Compound	Symmetry	Method	Result
Li2BeS2	P-4m2	GGA-PBE	cell volume V (5 atoms) 73.50 Å³; volume per atom 14.70 Å³
VMoC	P3m1	MACE-MPA-0 (machine-learned potential)	cell volume V (Z = 1) 35.08 Å³
ZrNiCu	Cmcm	r²SCAN	volume of the conventional unit cell (Z = 4) 176.8 Å³
C7H14ClN10O6Pr	P-1	r²SCAN+rVV10	unit cell volume (78 atoms) 743.3 Å³
MgCd(SeCN)4	P-1	r²SCAN	conventional cell volume 294.3 Å³; number of atoms in the cell 14; volume per atom 21.02 Å³
NaGaAsH	P63mc	r²SCAN	volume of the conventional unit cell (Z = 2) 146.7 Å³
Rh2IrAl3	P4/mmm	PET-OMAD-S (machine-learned potential)	unit cell volume 79.10 Å³; number of atoms in the cell 6
rock-salt AgCl	Fm-3m	GGA-PBE	volume of the unit cell (8 atoms) 176.6 Å³
HfWN	Cm	LDA	volume of the unit cell (18 atoms) 234.4 Å³; volume per atom 13.02 Å³
SrGeN2	I-42d	PET-OMat-S (machine-learned potential)	cell volume 236.5 Å³; number of formula units Z 4; volume per atom 14.78 Å³
V3Ni2Ge	Fd-3m	GGA-PBE	volume of the unit cell (96 atoms) 1249 Å³
SnGe4Si7	Cm	GGA-PBEsol	conventional cell volume 525.3 Å³; number of atoms in the cell 24